Computed values

Pb2Hf2ZrN3 (space group I4/mmm)
functional: r2SCAN meta-GGA
cell volume: 276.8 Å³
number of formula units Z: 2

AuSeO3 (space group P21/m, monoclinic)
functional: MACE-MPA-0 (machine-learned potential)
remark: doubtful: it relaxed to a cell whose proportions differ from the given one's by over 8%
unit cell volume (20 atoms): 306.4 Å³
volume per atom: 15.32 Å³

Cs3RbAg2P2 (space group Pm, monoclinic)
functional: r2SCAN meta-GGA
volume of the unit cell (8 atoms): 273.4 Å³

FrKBr2 (space group R-3m, rhombohedral)
functional: HSE06 hybrid DFT
unit cell volume (hexagonal axes): 532.4 Å³
number of formula units Z: 3

normal spinel magnesium aluminate
functional: HSE06 hybrid DFT
unit cell volume (56 atoms): 527.0 Å³

alpha-tin monosulfide
functional: r²SCAN+rVV10
cell volume V (8 atoms): 196.5 Å³

Ti2NbC2 (space group R-3m, rhombohedral)
functional: r2SCAN meta-GGA
unit cell volume (hexagonal axes, 15 atoms): 186.8 Å³
volume per atom: 12.45 Å³

In4PAsSb2 (space group R3m)
functional: DFT (PBEsol)
cell volume V (hexagonal axes, 24 atoms): 735.3 Å³

Ga2VO4 (space group Imma, orthorhombic)
functional: r2SCAN meta-GGA
volume of the conventional unit cell (Z = 4): 291.5 Å³
volume per atom: 10.41 Å³

Li2MgSnS4 (space group I-4, tetragonal)
functional: DFT-LDA
unit-cell volume: 342.2 Å³
number of atoms in the cell: 16
volume per atom: 21.39 Å³

FeNbO4 (iron(III) niobate) (space group Pna21, orthorhombic)
functional: r²SCAN+U
unit cell volume (24 atoms): 263.0 Å³

Mg4Ag3Ge (space group R-3m, rhombohedral)
functional: SevenNet-l3i5 (machine-learned potential)
unit cell volume (hexagonal axes, Z = 3): 452.2 Å³
volume per atom: 18.84 Å³